* CoZrGe [Pnma, no. 62]: r2SCAN meta-GGA cell volume V (Z = 4) 187.3 Å³
* ZnRbBrCl2 [Pnma, no. 62]: r2SCAN meta-GGA unit-cell volume (Z = 4) 608.6 Å³